{"formula": "Fe2CoB2", "sg": "Immm", "xc": "r2SCAN", "Drude plasma energy ħΩ_p [eV]": 5.19, "root-mean-square Fermi velocity [×10⁵ m/s]": 3.58, "ρλ [×10⁻¹⁶ Ω m²]": 7.85, "ωp,min [eV]": 4.47, "maximum plasma energy ħω_p [eV]": 5.83, "resistivity–mean free path product along the best axis [×10⁻¹⁶ Ω m²]": 6.23}
{"formula": "Zr6WIr5", "sg": "Immm", "xc": "r2SCAN", "Drude plasma energy ħΩ_p [eV]": 4.22, "root-mean-square Fermi velocity [×10⁵ m/s]": 3.74, "ρλ [×10⁻¹⁶ Ω m²]": 11.7, "ωp,min [eV]": 3.91, "maximum plasma energy ħω_p [eV]": 4.67, "resistivity–mean free path product along the best axis [×10⁻¹⁶ Ω m²]": 10.3}